DFT results

According to r²SCAN, LiAg2PdCl6 in P1 has a unit cell volume (Z = 1) of 229.1 Å³ and a volume per atom of 22.91 Å³.
According to r²SCAN+rVV10, NbOBrF₂ in Cm has a cell volume (Z = 2) of 193.3 Å³.
According to PBE+U, tetragonal lanthanum vanadate in I4₁/amd has a unit cell volume of 374.9 Å³, a number of atoms in the cell of 24 and a volume per atom of 15.62 Å³.
According to r²SCAN, Li₇Rh in P2₁/m has a volume of the unit cell (16 atoms) of 265.1 Å³.
According to CHGNet 0.3.0 (machine-learned potential), Mn₂CoIn in F-43m (remark: not the ground state) has a conventional cell volume (Z = 4) of 228.9 Å³.
At the GGA-PBEsol level, Nb₃NiO₈ in Cm shows a unit cell volume of 309.6 Å³, a number of formula units Z of 2 and a volume per atom of 12.90 Å³.
At the PW91 level, HfNb₂CN₂ in P-3m1 shows a conventional cell volume of 67.99 Å³ and a number of atoms in the cell of 6.
At the rVV10 level, chalcopyrite copper indium telluride shows a unit cell volume of 508.5 Å³ and a number of atoms in the cell of 16.